DFT (r2SCAN) run on Ca3PuHf2N6 (space group C2/m) finished: Pu 6d electron count per atom (filled states) = 1.7, mean energy of the filled plutonium 6d states measured from the valence band edge = -3.41 eV, Pu 5f electron count per atom (filled states) = 5.0, mean energy of the filled plutonium 5f states measured from the valence band edge = -1.19 eV, Hf 5d electron count per atom (filled states) = 2.0, mean energy of the filled hafnium 5d states measured from the valence band edge = -3.40 eV